Within r2SCAN, monoclinic Sc5AlN6 (C2/m, no. 12) is found to have a unit-cell volume (24 atoms) of 263.5 Å³ and a volume per atom of 10.98 Å³.

Within r2SCAN, orthorhombic Ni2IrPd (Pmmm, no. 47) is found to have a unit cell volume of 50.68 Å³, a number of atoms in the cell of 4 and a volume per atom of 12.67 Å³.

cubic Sr4Bi6O19 (I23, no. 197) was studied in r²SCANh, where its unit-cell volume (58 atoms) equals 910.6 Å³.

Within r2SCAN, Sr2CrNbO6 (Fm-3m) (remark: not the ground state) is found to have a cell volume of 492.2 Å³ and a number of formula units Z of 4.

Within PET-OMat-S (machine-learned potential), Zr2InC MAX phase (P63/mmc, no. 194) is found to have a unit cell volume of 148.1 Å³ and a number of atoms in the cell of 8.

Z-phase TaCrN was studied in LAK, where its volume of the conventional unit cell equals 68.30 Å³ and its number of atoms in the cell equals 6.

Within r²SCAN+U, cubic K2ScPuO6 (Fm-3m, no. 225) is found to have a volume of the conventional unit cell (40 atoms) of 557.2 Å³.

tetragonal K2AgSbO4 (I-4, no. 82) was studied in PBEsol+D3, where its volume of the unit cell (Z = 2) equals 280.7 Å³.